Calculated properties

- Ti$_2$OsPdSb$_2$ (I-42d, #122): DFT (r2SCAN) electric field gradient V$_{zz}$ at Ti -3.06 ×10²¹ V/m², η$_Q$(Ti) 0.86, magnitude of the Ti quadrupole coupling constant 18.3 MHz, highest ν$_{NQR}$(Ti) 3.60 MHz, electric field gradient V$_{zz}$ at Sb -3.08 ×10²¹ V/m², η$_Q$(Sb) 0.96
- Zr2FeCo (P4/mmm): DFT (r2SCAN) electric field gradient V$_{zz}$ at Zr 0.03 ×10²¹ V/m², electric field gradient V$_{zz}$ at Fe 0.53 ×10²¹ V/m², η$_Q$(Fe) 0.00, electric field gradient V$_{zz}$ at Co -0.55 ×10²¹ V/m², η$_Q$(Co) 0.00, magnitude of the Co quadrupole coupling constant 5.59 MHz
- OsBr$_2$F$_2$ (Cmmm, #65): r²SCAN+rVV10 electric field gradient V$_{zz}$ at Br -37.3 ×10²¹ V/m², η$_Q$(Br) 0.48, magnitude of the Br quadrupole coupling constant 279 MHz, highest ν$_{NQR}$(Br) 144 MHz, electric field gradient V$_{zz}$ at F 11.9 ×10²¹ V/m², η$_Q$(F) 0.04
- HfCuSiP (P4/nmm): DFT (r2SCAN) electric field gradient V$_{zz}$ at Hf 5.59 ×10²¹ V/m², η$_Q$(Hf) 0.00, magnitude of the Hf quadrupole coupling constant 456 MHz, highest ν$_{NQR}$(Hf) 97.7 MHz, electric field gradient V$_{zz}$ at Cu 1.55 ×10²¹ V/m², η$_Q$(Cu) 0.00
- α-MnBi: DFT (r2SCAN) electric field gradient V$_{zz}$ at Mn -1.84 ×10²¹ V/m², η$_Q$(Mn) 0.00, magnitude of the Mn quadrupole coupling constant 14.7 MHz, highest ν$_{NQR}$(Mn) 4.40 MHz, electric field gradient V$_{zz}$ at Bi 4.43 ×10²¹ V/m², η$_Q$(Bi) 0.00
- tetragonal CsSnBr$_3$: r²SCAN+rVV10 electric field gradient V$_{zz}$ at Cs 4.61 ×10²¹ V/m², η$_Q$(Cs) 0.26, magnitude of the Cs quadrupole coupling constant 0.382 MHz, highest ν$_{NQR}$(Cs) 0.081 MHz, electric field gradient V$_{zz}$ at Sn 0.153 ×10²¹ V/m², η$_Q$(Sn) 0.00
- CsAsTeO$_6$ (P312, #149): DFT (r2SCAN) electric field gradient V$_{zz}$ at Cs -17.2 ×10²¹ V/m², η$_Q$(Cs) 0.00, magnitude of the Cs quadrupole coupling constant 1.43 MHz, highest ν$_{NQR}$(Cs) 0.306 MHz, electric field gradient V$_{zz}$ at As 1.00 ×10²¹ V/m², η$_Q$(As) 0.00
- triclinic TlUH2Cl8 (#2): r²SCAN+rVV10 electric field gradient V$_{zz}$ at Tl -9.32 ×10²¹ V/m², η$_Q$(Tl) 0.52, electric field gradient V$_{zz}$ at H 2.34 ×10²¹ V/m², η$_Q$(H) 0.02, magnitude of the H quadrupole coupling constant 0.162 MHz, highest ν$_{NQR}$(H) 0.122 MHz
- Cs$_2$SrAs$_2$O$_7$ (C2/c, #15): DFT (r2SCAN) electric field gradient V$_{zz}$ at Cs -5.93 ×10²¹ V/m², η$_Q$(Cs) 0.46, magnitude of the Cs quadrupole coupling constant 0.492 MHz, highest ν$_{NQR}$(Cs) 0.103 MHz, electric field gradient V$_{zz}$ at Sr 3.62 ×10²¹ V/m², η$_Q$(Sr) 0.34
- KAuC$_2$ (P4/mmm, #123): DFT (r2SCAN) electric field gradient V$_{zz}$ at K 3.54 ×10²¹ V/m², η$_Q$(K) 0.00, magnitude of the K quadrupole coupling constant 5.16 MHz, highest ν$_{NQR}$(K) 2.58 MHz, η$_Q$(C) 0.00
- LaPd3Zn9 (C2/m): DFT (r2SCAN) electric field gradient V$_{zz}$ at La 10.0 ×10²¹ V/m², η$_Q$(La) 0.41, magnitude of the La quadrupole coupling constant 50.0 MHz, highest ν$_{NQR}$(La) 10.5 MHz
- Cs$_4$TlI$_5$ (I4, #79): r²SCAN+rVV10 electric field gradient V$_{zz}$ at Cs 1.76 ×10²¹ V/m², η$_Q$(Cs) 0.71, magnitude of the Cs quadrupole coupling constant 0.146 MHz, highest ν$_{NQR}$(Cs) 0.030 MHz, electric field gradient V$_{zz}$ at Tl 2.75 ×10²¹ V/m², η$_Q$(Tl) 0.00